DFT results

Calculations on BaSrMgSb2 (Cmc21, orthorhombic) with PBEsol yield a cell volume V of 691.5 Å³ and a number of atoms in the cell of 20.

With r2SCAN, we obtain for HfZrTc4 (F-43m, cubic) a cell volume V of 404.4 Å³ and a number of atoms in the cell of 24.

With HSE06, we obtain for ZnHgTe2 (P3m1, trigonal) a cell volume V of 257.2 Å³ and a number of formula units Z of 2.

With r2SCAN, we obtain for Ca2RhPt2 (Immm) a cell volume V (Z = 2) of 206.7 Å³.